When Ga2SnBi2 (I4/mmm) is calculated with r2SCAN+rVV10, the density is 8.72 g/cm3, the E_compound − E_competing phases is 176 meV/atom, the cohesive energy (E_coh) is 2.75 eV atom⁻¹ and the DOS at the Fermi level is 0.44 per eV per atom.
When orthorhombic BaMg2Ga3 (Cmcm) is calculated with r²SCAN, the density is 4.48 g/cm3.
We ran r²SCAN on tetragonal ScTi2Al5 (P4/mmm) and found that its density is 3.42 g/cm3, its E_compound − E_competing phases is 50 meV/atom, its cohesive energy (E_coh) is 4.36 eV atom⁻¹ and its DOS at the Fermi level is 0.48 per eV per atom.
We ran r2SCAN+rVV10 on Ga–Sb–Te glass (13 at.% Ga, 47 at.% Sb and 40 at.% Te) (remark: a learned potential made the glass) and found that its density is 5.837 g/cm3, its Young's modulus is 26.496 GPa, its average coordination number is 2.992, its bond length (mean) is 2.822 angstrom and its formation energy is -0.039 eV atom⁻¹.